Q: What does r2SCAN give for tetragonal Ta₂Co₂RuIrZn₂ (P4̄m2)?
A: The Ru magnetic moment is -0.20 Bohr magnetons and the Ir magnetic moment is 0.13 Bohr magnetons.

Task: estimate the r2SCAN result for HfVIr (Imma).
Answer: mean atoms-in-molecules (AIM) charge on Hf 1.53 e, mean atoms-in-molecules (AIM) charge on V 0.57 e and mean atoms-in-molecules (AIM) charge on Ir -2.11 e

Q: What does r2SCAN give for orthorhombic MoNiIr (Imm2)?
A: The imaginary part of the interband dielectric function at 3 eV is 30 and the imaginary part of the interband dielectric function at 5 eV is 11.

Q: What does HSE06 give for trigonal C₆H₁₈ClN₃O₇S (P31c)?
A: The calculated smallest direct band-gap energy Eg,dir is 6.76 eV and the calculated energy gap including spin-orbit interaction is 6.70 eV.

Task: estimate the HSE06 result for the (011̄2) surface of rhombohedral KIn₃Cr₂O₈(OH)₆ (R3̄m) (O-terminated, with 2 O, O and Cr beneath, from the bulk band edges).
Answer: VBM depth below vacuum 8.71 eV

Q: What does r2SCAN+rVV10 with HSE06 band edges give for ZrSiSe/1L-Bi₂Se₃ (remark: this method failed a lab check: a barrier's change between two contacts, against spectra)?
A: The p-SBH is 1.35 eV.

Q: What does r2SCAN give for the Ca 2p level in orthorhombic calcium titanium trioxide (Pnma) (reference: calcium, in space group 225)?
A: The electron binding energy with the valence band edge Ev taken as zero is 343.72 eV, the ΔBE is -2.48 eV, the initial-state contribution to the core-level shift is -4.80 eV and the final-state contribution to the CLS is 2.32 eV.

Q: What does PBEsol give for tetragonal LaScPd₂SnTe (P4̄m2)?
A: The total magnetic moment per atom is 0.00 μB per atom.